{"compound": "trigonal Ga3In3Sb4As2", "space_group": "P3m1, No. 156", "method": "DFT-r2SCAN", "energy of formation [eV/atom]": -0.2}
{"compound": "V2WB6", "space_group": "P6/mmm", "system": "neutral B vacancy, 27-atom cell", "method": "DFT-r2SCAN", "density of states within about 0.4 eV of the Fermi level [states/eV per atom]": 0.367}
{"compound": "monoclinic InAu4Pd", "space_group": "C2/m, No. 12", "method": "DFT-r2SCAN", "field gradient Vzz (Pd) [×10²¹ V/m²]": 4.84, "quadrupole coupling size (Pd) [MHz]": 77.2, "highest NQR line (Pd) [MHz]": 23.1, "field gradient Vzz (In) [×10²¹ V/m²]": -4.11, "field gradient's asymmetry (In)": 0.19}
{"compound": "tetragonal TaSiSb", "space_group": "P4/nmm, No. 129", "method": "DFT-r2SCAN", "energy of formation [eV/atom]": -0.3}
{"compound": "monoclinic CrTaO4 (chromium(III) tantalate)", "space_group": "C2/m, No. 12", "method": "r2SCAN+U", "elastic constant (C11) [GPa]": 306, "elastic constant (C12) [GPa]": 120, "elastic constant (C13) [GPa]": 107, "elastic constant (C22) [GPa]": 407, "elastic constant (C23) [GPa]": 78.9, "elastic constant (C33) [GPa]": 386}
{"compound": "tetragonal Sn2GeO6", "space_group": "P42/mnm, No. 136", "method": "DFT-HSE06", "calculated least direct gap [eV]": 2.94}
{"compound": "rhombohedral InRh3Ca2", "space_group": "R-3m, No. 166", "method": "r2SCAN+D3(BJ)", "energy of formation [eV/atom]": -0.5}
{"compound": "B3 aluminium phosphide", "method": "DFT-r2SCAN", "mean linear thermal expansion (100 K) [ppm/K]": -0.1, "mean linear thermal expansion (200 K) [ppm/K]": 2.2, "mean linear thermal expansion (300 K) [ppm/K]": 3.5, "mean linear thermal expansion (400 K) [ppm/K]": 4.1, "mean linear thermal expansion (500 K) [ppm/K]": 4.4, "mean linear thermal expansion (700 K) [ppm/K]": 4.7, "expt.": "linear thermal expansion coefficient = 4.5 10⁻⁶/K (zinc blende)"}
{"compound": "orthorhombic Ti4C2S", "space_group": "Cmcm, No. 63", "method": "DFT-r2SCAN", "mean Bader charge (Ti) [e]": 1.44, "mean Bader charge (C) [e]": -2.08, "mean Bader charge (S) [e]": -1.59}
{"compound": "Zr2CO", "space_group": "Pmma", "system": "on the lattice of Zr2CN", "method": "DFT-PBEsol", "electron-phonon coupling constant λ": 0.346, "electrons' mean free path at 300 K [nm]": 8.553}
{"compound": "Ba3RhO5", "space_group": "P4/mbm", "method": "DFT-r2SCAN", "shear modulus [GPa]": 26.9, "Young's modulus [GPa]": 72.3, "Poisson ratio": 0.34, "density [g/cm³]": 6.13, "hydrostatic bulk modulus [GPa]": 75.7, "universal anisotropy index": 0.72}
{"compound": "orthorhombic Au3YCa", "space_group": "Cmcm, No. 63", "method": "DFT-r2SCAN", "volume [Å³/atom]": 23}
{"compound": "Al(100) (Fm-3m) deposited on TaN(11-20) (P-62m)", "method": "r2SCAN+rVV10", "shortest distance across [Å]": 1.91}
{"compound": "tetragonal Cd4Pt2Ba", "space_group": "P42/mnm, No. 136", "method": "DFT-r2SCAN", "width of hyperbolic range [eV]": 0.00, "mean interband ε2 from 800 to 2500 nm": 26}
{"compound": "amorphous Hf–Lu–O–N (27.5 at.% Hf, 12.9 at.% Lu, 29.8 at.% O and 29.8 at.% N)", "method": "r2SCAN+rVV10", "remark": "a learned potential made the glass; this method failed its lab check; its conductivities tend to be low", "Allen-Feldman thermal conductivity at 300 K [W/(m K)]": 0.737, "thermal diffusivity at 300 K [mm²/s]": 0.317}
{"compound": "triclinic Ca3Si3O10H2", "space_group": "P-1, No. 2", "method": "DFT-r2SCAN", "elastic constant (C44) [GPa]": 38.3, "elastic constant (C55) [GPa]": 53.7, "elastic constant (C66) [GPa]": 29.2, "elastic constant (C14) [GPa]": 1.2, "elastic constant (C15) [GPa]": -4.5, "elastic constant (C16) [GPa]": 14.6}